Computed values

compound  symmetry  case  theory  remark  result
Ti2IrPdAl2  P-6m2, #187  -  r²SCAN  -  reflectance (λ = 450 nm) 55 %; reflectance (λ = 550 nm) 57 %; reflectance (λ = 633 nm) 58 %; reflectance (λ = 650 nm) 58 %
C7H4ONBr  P21, #4  -  r2SCAN+rVV10  -  per-atom electron population of the occupied C(2p) states 2.7; occupied C 2p band center relative to the valence band maximum -5.17 eV; per-atom electron population of the occupied H(1s) states 0.7; occupied H 1s band center relative to the valence band maximum -6.45 eV; per-atom electron population of the occupied O(2p) states 3.9; occupied O 2p band center relative to the valence band maximum -5.75 eV
SrGa3Al  I4mm, #107  -  r²SCAN  -  reflectance (λ = 450 nm) 60 %; reflectance (λ = 550 nm) 57 %; reflectance (λ = 633 nm) 58 %; reflectance (λ = 650 nm) 58 %
TiAuIn  F-43m, #216  -  WC  -  lowest ω_opt(Γ) (< 0 if imaginary) 168.2 cm-1
β-Sr2SiO4  -  -  SCAN0  -  theoretical largest energy gap near the Fermi level 7.456 eV; theoretical electronic gap between occupied and empty levels 7.456 eV
C8H8N2S2  P21/c  -  r2SCAN+rVV10  -  average Bader charge of C 0.06 e; average Bader charge of H 0.27 e; average Bader charge of N -1.29 e; average Bader charge of S -0.05 e
SnGeO4  I41md, #109  -  r²SCAN  -  ε_∞ 4.13; ε_ion 11.1; optical index n 2.03; birefringence 0.082; normal-incidence reflectance below the band gap 0.116; optical polarizability 7.84 Å³ per formula unit
Ba4CaLa3Te8  R-3m, #166  -  r2SCAN+rVV10  -  EFG tensor eigenvalue V_zz for Ca 0.13 ×10²¹ V/m²; η of the EFG at Ca 0.00; magnitude of e²qQ/h at the Ca site 0.125 MHz; highest-frequency Ca NQR line 0.027 MHz; EFG tensor eigenvalue V_zz for La 1.07 ×10²¹ V/m²; η of the EFG at La 0.40
ScSbSe3  P21/m, #11  biaxially strained by +0.8% in the (001) plane  HSE06+D3  -  atomic volume 26.8 Å³/atom
Sr3SnSe4  Pmm2, #25  -  HSE06 + spin-orbit coupling  -  thermoelectric power of the undoped crystal at 600 K -83 uV/K; thermoelectric power of the undoped crystal at 900 K -58 uV/K
Ba3P2  Ia-3  -  r2SCAN+rVV10  -  DOS effective mass m_d* of the conduction band 0.33 m₀; effective conduction band density of states (300 K) 4.8e+18 per cm³; energy difference between the first and second conduction bands 0.31 eV; hole effective mass 5.1 m₀; m_h* (DOS) 7.8 m₀; effective valence band density of states (300 K) 5.5e+20 per cm³
wurtzite-stannite Cu2CdSiS4  -  Si vacancy  r2SCAN with HSE06 band edges  -  N_unpaired (q = +2) 0.00; N_unpaired (q = +1) 1; N_unpaired (q = 0) 0.00; N_unpaired (q = -1) 3; N_unpaired (q = -2) 2; N_unpaired (q = -3) 1
O3-type NaVS2  -  -  r²SCAN  -  μ_V 1.79 Bohr magnetons; μ_S -0.05 Bohr magnetons
EuSi2 on Si(110), with segregated B  -  -  r2SCAN with HSE06 band edges  this method failed its lab check  n-type barrier height 0.45 eV; p-type barrier height 0.67 eV
ScPd2Cu  P4/mmm, #123  -  r²SCAN  -  reflectance (λ = 450 nm) 65 %; reflectance (λ = 550 nm) 60 %; reflectance (λ = 633 nm) 58 %; reflectance (λ = 650 nm) 57 %
Y2CuFeO6  P21/c, #14  -  r2SCAN+U shifted to the HSE06 gap  -  n_b(589 nm) 3.41; refractive index at 589 nm in a direction 6° from the a axis 3.76; n (λ = 589 nm, E nearly ⊥ ab) 4.54
Ag2CuPO4  P1, #1  -  r²SCAN  signs depend on the cell's orientation  ionic Pockels coefficient r22 5.20 pm/V; ionic Pockels coefficient r61 0.13 pm/V; ionic Pockels coefficient r11 -0.95 pm/V; ionic Pockels coefficient r43 2.08 pm/V; ionic Pockels coefficient r62 0.90 pm/V; ionic Pockels coefficient r51 -0.55 pm/V
TmRh4B4  Ccce  -  r²SCAN  -  DOS at the Fermi level 0.40 per eV per atom
RhAsO4  I41md  (110) surface, ending in 2 O over RhAs  r²SCAN  -  direction-averaged surface stress (tensile positive) 2.2 N/m
ordered Hg0.25Cd0.75Te  P-4m2, #115  CB electrons  HSE06 + spin-orbit coupling  -  S (300 K, doping 1e+18 cm⁻³) -172 uV/K; S (300 K, doping 1e+19 cm⁻³) -54 uV/K
Fe2SbSe3  Pm, #6  -  HSE06  -  theoretical band gap E_g 0.00 eV
Ba2FeAs2O6  C2/m, #12  300 K  r2SCAN+U  -  phonon frequency at 50% of cumulative κ_lat (grain size 100 nm) 44 cm-1; phonon frequency at 90% of cumulative κ_lat (grain size 100 nm) 162 cm-1
NpH3CPO5  P-1, #2  -  r2SCAN+rVV10  -  m_e* along c 5.1 m₀; conduction-band effective mass at 2° to the b direction 7.7 m₀
Mo6PtAl  P-4m2, #115  neutral antisite Mo on the Pt sublattice, 32 atoms per supercell  GGA-PBEsol  -  DOS near E_F (about ±0.4 eV) 0.709 states/eV per atom
BaMgSeS  Pmm2, #25  -  LDA  -  enthalpy of mixing ΔH_mix from the Pmmn end members BaMgS2 and BaMgSe2 15.47 meV per atom
Ca2PtSi  R3m, #160  neutral antisite Si on the Pt sublattice, 28 atoms per supercell  GGA-PBEsol  -  DOS near E_F (about ±0.4 eV) 0.656 states/eV per atom
KU2(PO4)3  R-3c, #167  -  r2SCAN+U  -  magnetization 0.15 T
MnNi2RhN  P4/mmm, #123  -  r²SCAN  -  resistivity × MFP, worst axis 17.7 ×10⁻¹⁶ Ω m²; spin polarisation of the current 20 %
B2 LaHg  -  -  r²SCAN  -  phonon cut-off frequency ν_max 109 cm-1; mean vibrational frequency 63 cm-1; first-moment Debye temperature 121 K; max. phononic bandgap width 0 cm-1; zero-point vibrational energy 11.7 meV per atom; specific isochoric heat capacity c_v at T = 298 K 0.146 J/g·K
layered perovskite Ca3Ti2O7  -  substitutional Li on the Ca site, Wyckoff site 8b, x = 0.19, y = 0.24, z = 0.08  HSE06  -  transition level (+/-) above E_v 1.18 eV; transition level (+/-) below E_c 2.88 eV
NaBa2YTe4  P2/m  -  r2SCAN shifted to the HSE06 gap + spin-orbit coupling  -  theoretical blueshift of the absorption onset from the bandgap 0.94 eV; photon energy hν at the 10 per micron onset of direct absorption 2.51 eV; direct contribution to the absorption coefficient at 589 nm 0.56 per μm; ideal solar cell efficiency for a 0.5 μm thick absorber with direct absorption only 11.3 %
CaAg3Ga2  Cmmm, #65  biaxially strained by +1% in the (001) plane  r²SCAN  -  atomic volume 19.7 Å³/atom